Calculated properties

1. BeGeSb₂ [No. 122]: r2SCAN+rVV10 V/N 25.1 Å^3/atom